{"compound": "X1-holmium monosilicate", "system": "at 600 K", "method": "r2SCAN", "cubic-to-harmonic force ratio in percent at classical thermal displacements": 19, "percent of heat-carrying phonon scattering due to four-phonon processes": 18, "Wigner coherence term as a percentage of total κ_L": 41}
{"compound": "gillespite (BaFeSi4O10)", "experiment": "bulk modulus 62 GPa (gillespite I (tetragonal), single crystal, isothermal, static compression)", "method": "revTPSS", "incompressibility [GPa]": 83}
{"compound": "Sc5O7(010) surface", "space_group": "No. 12", "system": "Sc5O7-terminated, with Sc5O7 beneath", "method": "r2SCAN", "mean tensile surface stress (τ_11 + τ_22)/2 [N/m]": -0.1}
{"compound": "Mg3CuSn", "space_group": "No. 51", "method": "r2SCAN", "ħω_p [eV]": 6.50, "v_F,rms [×10⁵ m/s]": 10.0, "ρλ [×10⁻¹⁶ Ω m²]": 12.5, "smallest intraband plasma frequency [eV]": 5.46, "maximum plasma frequency [eV]": 7.83, "resistivity scaling figure of merit ρλ for the best axis [×10⁻¹⁶ Ω m²]": 9.46}
{"compound": "C28H16Cd2N4O8", "space_group": "P-1", "method": "r2SCAN+rVV10", "d_NN(H–C) [Å]": 1.08, "d_NN(C–O) [Å]": 1.25, "d_NN(N–C) [Å]": 1.33, "NN C–C separation [Å]": 1.36, "d_NN(Cd–O) [Å]": 2.20}
{"compound": "BAsO3", "space_group": "No. 2", "method": "r2SCAN+rVV10", "electron effective mass at 10° from [11−1] [m_e]": 1.1, "conduction-band effective mass at 26° to the b direction [m_e]": 2.1, "electron effective mass at 8° from [101] [m_e]": 2.5}
{"compound": "TlCuAsO4", "space_group": "No. 15", "method": "r2SCAN shifted to the HSE06 gap", "refractive index extrapolated to infinite wavelength": 1.92, "high-frequency dielectric constant ε_∞": 3.69, "refractive index at a wavelength of 589 nm": 1.98, "long-wavelength birefringence": 0.128, "birefringence at 589 nm": 0.169, "Abbe number": 19}
{"compound": "FeCo4Pd2Pt3", "space_group": "No. 25", "system": "at 15 GPa", "method": "r2SCAN", "density of electronic states g(E) within roughly 0.2 eV on either side of the Fermi level [states/eV per atom]": 0.689, "spin polarization near E_F [%]": -55.43, "maximum spin magnetic moment on a single atom [μB]": 3.148}
{"compound": "C15 NbCr2", "space_group": "No. 227", "system": "at 600 K", "method": "r2SCAN", "median mean free path of heat carriers [nm]": 22, "thermal-conductivity-weighted median phonon group velocity [km/s]": 2.8, "median τ_ph (heat carriers) [ps]": 8.6}
{"compound": "AcAl2", "space_group": "No. 141", "method": "r2SCAN", "magnetization M [μB per atom]": 0.00}
{"compound": "Sr2Pd2Ag", "space_group": "No. 15", "method": "PBEsol", "density of electronic states g(E) within roughly 0.2 eV on either side of the Fermi level [states/eV per atom]": 0.327, "G_VRH [GPa]": 22.74, "polycrystalline Young's modulus (Hill) [GPa]": 60.29, "VRH Poisson's ratio": 0.326, "polycrystalline longitudinal elastic wave velocity v_l [km/s]": 3.546, "aggregate shear-wave velocity V_S [km/s]": 1.802}
{"compound": "amorphous silicon aluminum phosphorus oxide (Si0.4Al0.3P0.3O2)", "method": "r2SCAN+rVV10", "remark": "a learned potential made the glass", "Cahill-Pohl minimum thermal conductivity at 300 K [W/(m K)]": 1.1, "Cahill–Pohl κ_min in the high-temperature limit [W/(m K)]": 1.3, "longitudinal sound velocity v_l [km/s]": 5.89, "transverse elastic wave velocity [km/s]": 3.50}
{"compound": "SrPdV2O8", "space_group": "No. 164", "method": "r2SCAN shifted to the HSE06 gap", "photon energy at which the direct absorption coefficient reaches 1 μm⁻¹ [eV]": 3.26, "computed E_onset − E_g [eV]": 0.05, "photon energy at which the direct absorption coefficient reaches 10 μm⁻¹ [eV]": 3.31, "absorption coefficient at 589 nm from direct transitions [per μm]": 0.00, "ideal solar conversion efficiency of a 0.5 micron thick PV cell without phonon-assisted absorption [%]": 2.4}
{"compound": "Ba2Y2CuPtO8", "space_group": "No. 62", "method": "r2SCAN", "bulk modulus divided by modulus of rigidity": 1.99, "longitudinal sound velocity [km/s]": 5.53, "v_t [km/s]": 3.04, "average elastic wave velocity v_m [km/s]": 3.39, "Θ_D [K]": 420, "minimum lattice contribution to the thermal conductivity [W/(m K)]": 1.1}
{"compound": "Ti4CoAg", "space_group": "No. 123", "method": "PBEsol", "remark": "without LO-TO splitting", "highest phonon wavenumber at q = 0 (without LO–TO splitting) [cm⁻¹]": 329}
{"compound": "CrIr4", "space_group": "No. 87", "method": "r2SCAN", "computed band gap with SOC [eV]": 0.00}
{"compound": "YMgZn4", "space_group": "No. 191", "method": "r2SCAN", "electronic density of states at the Fermi level N(E_F) [per eV per atom]": 0.48}
{"compound": "Sr4SbNTe", "space_group": "Cmcm", "system": "at 600 K", "method": "r2SCAN+rVV10", "50% quantile of the κ_L-weighted phonon frequency distribution for a 100 nm grain size [cm⁻¹]": 47, "90% quantile of the κ_L-weighted phonon frequency distribution for a 100 nm grain size [cm⁻¹]": 346}
{"compound": "orthorhombic BaTiO3 (010) with a rhombohedral KHoS2 (10-14) overlayer", "method": "r2SCAN+rVV10 with HSE06 band edges", "remark": "4f levels left out", "valence band offset ΔE_v (positive if lower in BaTiO3) [eV]": 2.12, "conduction band offset ΔE_c (positive if lower in BaTiO3) [eV]": 1.79}
{"compound": "NiTeS2", "space_group": "R-3m", "system": "(11-20) surface, 3.4 Å film", "method": "PBEsol", "surface energy per unit area [J/m²]": 0.33}
{"compound": "Zr2V3Co", "space_group": "No. 38", "method": "r2SCAN", "d_NN(V–Co) [Å]": 2.40, "NN V–V separation [Å]": 2.51, "d_NN(Zr–V) [Å]": 2.83, "d_NN(Zr–Co) [Å]": 2.90}
{"compound": "beta-gallium oxide", "system": "complex of a hafnium atom occupying a gallium lattice site and a sulfur atom occupying an oxygen lattice site", "method": "PBE0", "remark": "Hf_Ga–S_O(+5) may not be converged; the host may rearrange around Hf_Ga–S_O(+5); S_O(+4) may not be converged; the host may rearrange around S_O(+4)", "E_b ((Hf_Ga–S_O)[+5] formed from Hf_Ga[+1] + S_O[+4], positive = bound) [eV]": -1.64}
{"compound": "silver arsenate (Ag3AsO4)", "space_group": "No. 218", "system": "+2% biaxial strain in the (001) plane", "method": "PBEsol", "lowest ω_opt(Γ) (< 0 if imaginary) [cm⁻¹]": -40.60}
{"compound": "Ca2Pd4InSn", "system": "(10-10) film, about 8 Å thick", "method": "PBEsol", "density of electronic states g(E) within roughly 0.2 eV on either side of the Fermi level [states/eV per atom]": 0.486}